DFT results

With vdW-DF2, we obtain for Mg2CdZnSe4 (space group I-42m) a unit-cell volume of 452.1 Å³, a number of formula units Z of 2 and a volume per atom of 28.26 Å³. Calculations on beta-BeO with PET-OMAD-S+D3(BJ) (machine-learned potential) yield a unit cell volume of 56.22 Å³ and a number of atoms in the cell of 8. Calculations on β-NaS with PET-OMat-S (machine-learned potential) yield a volume of the unit cell (8 atoms) of 180.8 Å³. With r2SCAN meta-GGA, we obtain for Au4Si (space group I-42m) a unit-cell volume of 180.3 Å³, a number of formula units Z of 2 and a volume per atom of 18.03 Å³. With r2SCAN meta-GGA, we obtain for TiMn6Ga2Ge4 (space group P6/mmm) a volume of the unit cell of 182.5 Å³, a number of formula units Z of 1 and a volume per atom of 14.04 Å³. Calculations on ordered Rb0.5Na0.5PbSb0.5As0.5 (space group Cm) with DFT-LDA yield a cell volume V (24 atoms) of 754.2 Å³. Calculations on Bi2Ge3O9 (space group P6_3/m) with HSE06 hybrid DFT yield a cell volume V (Z = 2) of 431.5 Å³. With r2SCAN+rVV10, we obtain for YReNSeF2 (space group Immm) a unit cell volume (24 atoms) of 337.0 Å³. With SCAN+rVV10, we obtain for MgCuGa (space group I4mm) a unit cell volume (6 atoms) of 91.20 Å³. With r2SCAN+rVV10, we obtain for Cs4I3F (space group I-4m2) a volume of the conventional unit cell (Z = 2) of 696.2 Å³. With HSE06+D3(BJ), we obtain for Sb2Te3Se2 (space group Cm) a volume of the unit cell of 427.3 Å³ and a number of atoms in the cell of 14. Calculations on Ga4AlAs4N (space group P1) with r2SCAN meta-GGA yield a unit cell volume (10 atoms) of 197.9 Å³. With r2SCAN meta-GGA, we obtain for Nb5Ni4P4 (space group I4/m) a volume of the conventional unit cell (Z = 2) of 346.3 Å³. With rigid-ion Morse (force field), we obtain for 9R perovskite BaSiO3 a cell volume (hexagonal axes, Z = 9) of 554.3 Å³. With SevenNet-0 (machine-learned potential), we obtain for Ge5Si8C (space group R3m) a volume of the conventional unit cell (hexagonal axes) of 838.5 Å³ and a number of atoms in the cell of 42. Calculations on ordered Si0.5Ge0.5 (space group Fm-3m) with CHGNet 0.3.0 (machine-learned potential) yield a cell volume of 140.0 Å³, a number of atoms in the cell of 8 and a volume per atom of 17.50 Å³.